Calculations on In3Sn2 (R-3m) with r2SCAN yield a bare intraband plasma frequency ħω_p of 9.56 eV, an unscreened plasma energy (minimum over polarisation directions) of 9.11 eV, a lowest-energy plasmon of 11.82 eV, a −ε′/ε″ (633 nm) of 2.0, a percentage of solar radiation absorbed by an opaque slab of 11 % and a daylight transmittance of a 10 nm film of 12 %. With r2SCAN, we obtain for HfFeIr$_4$Zn$_2$ (P4/mmm) a Hf 5d partial density of states at the Fermi level per eV per Hf atom of 0.13, a Fe 3d partial density of states at the Fermi level per eV per Fe atom of 0.13, an Ir 5d partial density of states at the Fermi level per eV per Ir atom of 0.24 and a Zn 3d partial density of states at the Fermi level per eV per Zn atom of 0.008. Calculations on Pb$_7$CdTe$_8$ (Pmmm) with GFN1-xTB (tight binding) yield a lowest optical-branch frequency at the BZ center (negative for an imaginary mode) of 17.50 cm-1. With r2SCAN+rVV10, we obtain for the (210) surface of rock-salt HgTe (Fm-3m) (ending in HgTe over HgTe) a Hg surface-atom displacement along the outward normal, referenced to the slab center of -0.23 Å and a Te surface-atom displacement along the outward normal, referenced to the slab center of 0.07 Å. With r2SCAN+rVV10, we obtain for Co$_2$MnSi(111) [Fm-3m] on top of BAs(111)B [F-43m] a shortest distance across the interface of 1.88 Å and a dipole potential step across the interface of -1.06 eV. Calculations on a F substitutional on Se (FSe) in Li$_2$In$_2$SiSe$_6$ (Cc) (4a (0.46, 0.25, 0.3), allowed μ$_i$ giving the lowest defect ΔH$_f$) with r2SCAN+rVV10 with HSE06 band edges yield an E$_f$(q = +1, E$_F$ = E$_{VBM}$) of -0.34 eV and an E$_f$(q = -1, E$_F$ = E$_{VBM}$) of 3.91 eV. With r2SCAN+rVV10 shifted to the HSE06 gap, we obtain for K$_2$TaBr$_6$ (P2$_1$/c) a calculated onset energy in excess of the band gap E$_g$ of 0.12 eV, an absorption threshold for vertical transitions at α = 10 μm⁻¹ of 1.37 eV, a coefficient of direct absorption for 589 nm light of 0.00 per μm and an ideal solar cell efficiency for a 0.5 μm thick absorber with direct absorption only of 11.5 %. With r2SCAN+rVV10 shifted to the HSE06 gap, we obtain for chromium thiochloride (CrSCl) (R3m) a long-wavelength index of refraction of 2.37, a high-frequency dielectric constant of 5.62, a n(589 nm) of 2.51, a long-wavelength refractive-index anisotropy of 0.281, a Δn at 589 nm of 0.343 and an Abbe number V$_d$ of 12. Calculations on ScTiPbN (P-3m1) (with the lattice vectors of ScTiSnN) with PBEsol yield a K$_0$ of 147 GPa. Calculations on indium monochloride (InCl) (Cmcm) with HSE06 + SOC yield an intrinsic Seebeck coefficient at 900 K of -67 μV K⁻¹. Calculations on Heusler Co$_2$FeSi (+1.5% equibiaxial strain in (001)) with r2SCAN yield a lowest optical-branch frequency at the BZ center (negative for an imaginary mode) of 253.3 cm-1. Calculations on HfMoO4 (C2/m) with GW (G0W0@r2SCAN) yield a calculated minimum vertical gap between the valence and conduction bands of 1.08 eV, a calculated E$_g$ (with SOC) of 1.03 eV, a Z(VBM) of 0.69 and a Z factor at the conduction band edge of 0.70.